DFT results

As3 Mo2 [C2/m, monoclinic], (20-1)-oriented surface, terminated by a half-occupied layer of As over As and Mo | r2SCAN | mean surface energy: 1.49 J/m² | mean tensile surface stress averaged over directions: 1.9 N/m
Cu1 O3 P1 [P42/mnm, tetragonal] | PBEsol | mean distance to the nearest neighbour: 1.647 Å
Ba1 Ni2 S4 [P21/m, monoclinic], temperature: 600 K | r2SCAN | cubic forces at classical thermal displacements percent of harmonic: 25 | four phonon percent of heat carrying phonons scattering: 10 | tunnelling percent of conductivity: 8
Ba4 Ni1 O6 [R-3c, rhombohedral] | HSE06 | calculated least direct gap: 2.51 eV | calculated band gap with spin-orbit coupling: 2.50 eV
Ge1 Mn2 Se4 [I-4, tetragonal] | r2SCAN+rVV10 | energy above hull: 22 meV/atom | cohesive energy: 3.75 eV/atom | density: 4.80 g/cm³; vs experiment: Ge1 Mn2 Se4 (orthorhombic): density 5.062 g/cm³ (X-ray density from lattice parameters)
Mg1 Mn3 O8 Zn2 [P1, triclinic] | r2SCAN+U | hole mass (along [01−1]): 1.2 m_e | hole mass (at 10° from [011]): 13 m_e | hole mass (at 10° from the normal to the bc plane): 37 m_e
C2 Ta1 V1 [P3, trigonal], Mo at the Ta position (Mo_Ta) (site 3 of 3), 1 out of 9 | PBEsol | density of states within about 0.4 eV of the Fermi level: 0.508 states/eV per atom
Ba2Y2O5 [C2/m] | r2SCAN | rms displacement at 298 K (Ba, a): 0.081 Å | rms displacement at 298 K (Ba, b): 0.084 Å | rms displacement at 298 K (Ba, c): 0.089 Å | rms displacement at 298 K (Y, a): 0.072 Å | rms displacement at 298 K (Y, b): 0.067 Å | rms displacement at 298 K (Y, c): 0.074 Å